DFT results

Ga5As4P in #44
functional: GFN1-xTB (tight binding)
cell volume: 473.6 Å³
number of formula units Z: 2

strontium yttrium silicide (SrYSi4) in #119
functional: HSE
cell volume (12 atoms): 253.1 Å³

Pd-Pb compound PdPb2 in #140
functional: r²SCAN
cell volume (Z = 4): 284.4 Å³
volume per atom: 23.70 Å³

radium telluride (RaTe) in #225
functional: PET-MAD-S 1.6 (machine-learned potential)
cell volume (Z = 4): 385.1 Å³

calcium niobium bismuth oxide (CaNbBi2O8) in #65
functional: MACE-MPA-0 (machine-learned potential)
cell volume: 345.1 Å³
number of atoms in the cell: 24

barium titanium tin oxide (Ba2TiSnO6) in #123
functional: LDA
cell volume: 130.5 Å³
number of atoms in the cell: 10

MgBi2F12 in P-1
functional: r2SCAN+D3(BJ)
cell volume: 202.6 Å³
number of atoms in the cell: 15
volume per atom: 13.51 Å³

aluminum chromium oxide (AlCrO3) in #161
functional: GGA-PBE
cell volume (hexagonal axes): 280.9 Å³
number of atoms in the cell: 30